DFT results

| formula | space group | theory | total magnetic moment per atom [Bohr magnetons per atom] |
|---|---|---|---|
| MnO(SeO3) | P21/m | DFT (r2SCAN) | 0.00 |
| Li<sub>3</sub>SbO<sub>3</sub> | R3m, rhombohedral | DFT (r2SCAN) | 0.00 |
| Gd<sub>2</sub>ScSi<sub>2</sub> | P4/mbm, tetragonal | DFT (r2SCAN) | 0.00 |
| RaCaPb2F8 | I-4m2 | DFT (r2SCAN) | 0.00 |